Simulation summary

According to r2SCAN, LaPt5Sb [R-3] has a L* (CIELAB colour) of 81, a CIELAB red-green coordinate a* of -1, a b* of 1 and a C*ab of 1.